Computed values

tetragonal Al₂H₅Mn (I4mm); r2SCAN; ΔE_hull: 72 meV atom⁻¹; E_coh: 2.81 eV per atom; density ρ: 3.45 g/cm^3
monoclinic C₁₁H₁₁ClFeSi (Cc); r2SCAN+rVV10; ΔE_hull: 192 meV atom⁻¹; E_coh: 4.91 eV per atom; density ρ: 1.70 g/cm^3
trigonal BaPa₂S₆ (P-31m); r2SCAN+rVV10; ΔE_hull: 18 meV atom⁻¹; E_coh: 5.77 eV per atom; density ρ: 4.86 g/cm^3; formation energy with SOC: -1.964 eV per atom
monoclinic CuF₆FeTl (C2); r2SCAN+U; ΔE_hull: 38 meV atom⁻¹; density ρ: 4.91 g/cm^3; formation energy with SOC: -2.188 eV per atom
CsEr6CI12 (R-3); r2SCAN+rVV10 (remark: 4f levels left out); ΔE_hull: 3 meV atom⁻¹; density ρ: 6.26 g/cm^3; net magnetisation without the 4f contribution: 0.00 μB per formula unit; formation energy with SOC: -1.459 eV per atom
Li6Mn5Fe(BO3)6 (Pm); r2SCAN+U; ΔE_hull: 2 meV atom⁻¹; density ρ: 3.34 g/cm^3
monoclinic Cs₂Mg(SCN)₄·2H₂O (C2/c); r2SCAN+rVV10; ΔE_hull: 99 meV atom⁻¹; E_coh: 4.52 eV per atom; density ρ: 2.58 g/cm^3
tetragonal Ba₃O₇Ti₂ (I4/mmm); r2SCAN; ΔE_hull: 7 meV atom⁻¹; E_coh: 6.28 eV per atom; density ρ: 6.01 g/cm^3
RbAgHfTe3 (P21/m); r2SCAN+rVV10; ΔE_hull: 0.0 meV atom⁻¹; E_coh: 3.94 eV per atom; density ρ: 6.57 g/cm^3; formation energy with SOC: -0.904 eV per atom
Rb3PuBr7 (Cm); r2SCAN+rVV10; ΔE_hull: 57 meV atom⁻¹; E_coh: 3.31 eV per atom; density ρ: 4.17 g/cm^3; formation energy with SOC: -1.812 eV per atom
monoclinic Al₂CdS₂Se₂ (C2); r2SCAN; ΔE_hull: 4 meV atom⁻¹; E_coh: 3.81 eV per atom; density ρ: 3.78 g/cm^3
tetragonal Ag₂CdGeS₄ (I-42m); r2SCAN; ΔE_hull: 15 meV atom⁻¹; E_coh: 3.25 eV per atom; density ρ: 4.77 g/cm^3 [observed: Ag2CdGeS4 (orthorhombic, Pmn2_1, Pmn21): density = 4.8334 g/cm³ (X-ray density)]